## amorphous Hf₀.₃₉Al₀.₃₈Zr₀.₂₃O₁.₈₁
r²SCAN+rVV10 results
remark: a learned potential made the glass
density ρ: 6.441 g/cc
E-modulus: 139.782 GPa
avg. CN of cations: 5.712
average bond length: 2.020 Å
formation energy E_f: -3.518 eV atom⁻¹